{"compound": "rhombohedral Fe3InSnS2", "space_group": "R-3m", "method": "DFT (r2SCAN)", "mean Bader charge on iron atoms [e]": 0.37, "mean Bader charge on indium atoms [e]": 0.49, "mean Bader charge on tin atoms [e]": 0.27, "mean Bader charge on sulfur atoms [e]": -0.93}
{"compound": "tetragonal SrSc2In3", "space_group": "P4/mmm", "method": "DFT (r2SCAN)", "absorption cross section per unit volume of a small sphere in water from 400 to 700 nm [μm²/μm³]": 18, "absorption cross section per unit volume of a small sphere in water from 700 to 1350 nm [μm²/μm³]": 5.5}
{"compound": "orthorhombic Hf3Nb2In3", "space_group": "Immm", "method": "DFT (r2SCAN)", "interband imaginary permittivity ε″ at 0.5 eV": 62, "interband imaginary permittivity ε″ at 0.75 eV": 48, "interband imaginary permittivity ε″ at 1 eV": 38, "interband imaginary permittivity ε″ at 1.25 eV": 28, "interband imaginary permittivity ε″ at 1.5 eV": 26, "interband imaginary permittivity ε″ at 2 eV": 28}
{"compound": "Nb2Ni3Si Laves phase", "method": "r2SCAN + spin-orbit coupling", "magnetization due to electron spin [T]": 0.45}
{"compound": "triclinic Ag4Hg3Sn2Se9(1-10) surface", "space_group": "P1", "method": "r2SCAN+rVV10", "remark": "may be polar", "surface energy [J m⁻²]": 0.40}
{"compound": "CuInXeBr4", "space_group": "R-3m", "method": "r2SCAN+rVV10", "calculated band gap Eg [eV]": 1.26}
{"compound": "triclinic C17H15NO2S", "space_group": "P-1", "method": "r2SCAN+rVV10", "effective mass of electrons at an angle of 8° to the crystallographic a axis [m_0]": 2.5, "effective mass of electrons at an angle of 10° to the crystallographic c axis [m_0]": 4.4}
{"compound": "tetragonal Sr4As2O", "space_group": "I4/mmm", "system": "As self-interstitial", "method": "r2SCAN+rVV10 with HSE06 band edges", "zero-phonon line energy E_ZPL for capture of an electron by the defect with charge 0 [eV]": 1.26, "relaxation energy for electron capture in charge state 0 [eV]": 0.45, "mean phonon energy ħω for electron capture at q = 0 [meV]": 29, "lower bound to the Huang-Rhys S factor for electron capture at a centre in charge state 0": 15.7, "classical barrier height Eb for radiationless electron capture at defect charge 0 [eV]": 0.37, "PL band maximum ħω_max for radiative capture of a CBM electron in charge state 0 [eV]": 0.81}
{"compound": "zinc-blende indium(III) phosphide", "system": "defect pair of Se incorporated on the P sublattice and a vacancy on the P sublattice", "method": "hybrid DFT (HSE06)", "remark": "the host may rearrange around Se_P–v_P(0)", "metastable donor level (1+/0) above Ev [eV]": 0.67, "metastable donor level (1+/0) below Ec [eV]": 0.68}
{"compound": "tetragonal Zr8LiPdAg2", "space_group": "I4/mmm", "method": "r2SCAN+D3(BJ)-ATM", "calculated band gap Eg [eV]": 0.00}
{"compound": "Bi1.25Ru0.75Te3", "space_group": "R-3m", "system": "random alloy", "method": "r2SCAN+rVV10", "enthalpy of mixing [meV/atom]": 34.9, "ΔH_mix/[x(1 − x)] [eV per shared site]": 0.373, "D_calc [g/cm3]": 8.01, "excess volume relative to Vegard's law [%]": -0.6}
{"compound": "tetragonal Zn3CoAl8O16", "space_group": "P-4m2", "system": "600 K", "method": "r2SCAN+U", "cubic anharmonic force as a percentage of the harmonic force at classical thermal displacements": 18, "four-phonon percentage of the total scattering rate of heat-carrying phonons": 6, "100 × κC/(κP + κC)": 9}
{"compound": "monoclinic C17H10Br2F2N6", "space_group": "P2_1/m", "method": "r2SCAN+rVV10", "effective mass of electrons [m_0]": 11.00}
{"compound": "monoclinic Ba2SiTe2Se2(001) surface", "space_group": "P2_1/m", "system": "terminated by Ba over Te, from the bulk band edges", "method": "hybrid DFT (HSE06)", "surface ionization potential (IP) [eV]": 4.16}
{"compound": "orthorhombic CsHoZnSe3", "space_group": "Cmcm", "method": "r2SCAN+rVV10", "remark": "without LO-TO splitting", "maximum zone-center phonon frequency (no LO-TO splitting) [cm^-1]": 235}
{"compound": "monoclinic C6H13O3PSe", "space_group": "Cc", "method": "r2SCAN+rVV10", "EFG Vzz (P) [×10²¹ V/m²]": -5.78, "P quadrupolar asymmetry parameter ηQ": 0.47, "EFG Vzz (Se) [×10²¹ V/m²]": -53.4, "Se quadrupolar asymmetry parameter ηQ": 0.44}